First-principles data

| Formula | Functional | Mean phonon Γ/ω (r2SCAN, 300 K) [%] |
|---|---|---|
| pyrochlore Lu₂V₂O₇ | Boltzmann equation in r2SCAN | 25.0 |